Simulation summary

| Crystal | Symmetry | Theory | Result |
|---|---|---|---|
| trigonal Hf3Pt2SSe9 | P3m1 | rVV10 | unit cell volume 363.3 Å³; number of atoms in the cell 15 |
| orthorhombic HfMnB4 | Cmmm | r2SCAN | unit cell volume 210.2 Å³; number of atoms in the cell 24; volume per atom 8.760 Å³ |
| tetragonal LaFeSn3 | I4mm | PBEsol | unit cell volume (10 atoms) 232.6 Å³; volume per atom 23.26 Å³ |
| monoclinic YScTe3 | P2_1/m | PBEsol | unit cell volume (Z = 2) 314.0 Å³ |
| monoclinic TaNbMo10 | C2/m | SOGGA | unit cell volume 373.2 Å³; number of formula units Z 2 |
| monoclinic Li5Mg2Ag5 | C2/m | r2SCAN | unit cell volume (24 atoms) 404.6 Å³ |
| triclinic Mg2ZnCd3O6 | P1 | PBEsol | unit cell volume (12 atoms) 165.6 Å³ |
| orthorhombic Hf5TaMo4Re2 | Amm2 | r2SCAN | unit cell volume (Z = 2) 441.8 Å³; volume per atom 18.41 Å³ |
| CsTl2NbTe4 | I-42m | mBEEF | unit cell volume (Z = 2) 686.6 Å³ |
| tetragonal Ta5Cr4Ru | P4/mmm | r2SCAN | unit cell volume (10 atoms) 149.6 Å³ |
| 3R-CaGe2 | - | r2SCAN | unit cell volume (hexagonal axes) 215.0 Å³; number of formula units Z 3 |
| RbBiZnTe3 | Cmcm | r²SCAN+rVV10 | unit cell volume (24 atoms) 833.0 Å³ |
| trigonal Cs3Y2Br9 | P-3m1 | r²SCAN+rVV10 | unit cell volume 508.5 Å³; number of atoms in the cell 14 |
| CsNa2VO4 | I-42m | HSE06 | unit cell volume 271.3 Å³; number of atoms in the cell 16 |
| cubic Ba2FeOsO6 | Fm-3m | r²SCAN+U | unit cell volume 520.8 Å³; number of formula units Z 4; volume per atom 13.02 Å³ |
| rhombohedral Li2TiWO6 | R3 | PBE | unit cell volume (hexagonal axes, Z = 3) 310.2 Å³ |
| rhombohedral CaAl2ZrO6 | R3 | PBEsol | unit cell volume (hexagonal axes) 303.9 Å³; number of formula units Z 3 |
| K2Mg2SbBi | P4mm | PBE | unit cell volume 201.2 Å³; number of atoms in the cell 6; volume per atom 33.53 Å³ |
| orthorhombic MgRuGa | Amm2 | vdW-DF3-opt1 | unit cell volume 176.1 Å³; number of atoms in the cell 12; volume per atom 14.68 Å³ |
| Li2YGaTe4 | I-4 | PBEsol | unit cell volume (16 atoms) 521.4 Å³ |
| Mg6Pt5Ag | P2/m | PET-OMAD-S (machine-learned potential) | unit cell volume (Z = 1) 187.8 Å³ |
| rhombohedral Y3InAs2Te2 | R-3m | r2SCAN | unit cell volume (hexagonal axes, 24 atoms) 684.5 Å³ |
| tetragonal TeO2 | P4_2/mnm | SevenNet-0 (machine-learned potential) | unit cell volume 88.60 Å³; number of formula units Z 2 |
| Ca8N2P2TeSe | Amm2 | r2SCAN | unit cell volume 656.6 Å³; number of formula units Z 2 |